{"compound": "L10 NiFe", "space_group": "P4/mmm", "system": "+3.38% shear strain between [001] and [100]", "method": "DFT-LDA", "mean density of states in a window of roughly ±0.2 eV centred on E_F [states/eV per atom]": 0.699, "Fermi-surface average of v_F [10⁵ m/s]": 4.171, "spin polarization P close to the Fermi level [%]": -11.95, "highest spin magnetic moment among all atomic sites [μB]": 2.419, "strain energy per atom [meV/atom]": 5.793, "shear stress τ [GPa]": 5.280, "lab value": "unstrained Fe0.5Ni0.5 (alloy, Fm-3m): ordered moment = 2.54 μB (single crystal, for Fe, 300 K, disordered, neutron scattering)"}
{"compound": "ZrRh8", "space_group": "I4/mmm", "method": "r²SCAN", "mean density of states in a window of roughly ±0.2 eV centred on E_F [states/eV per atom]": 1.274}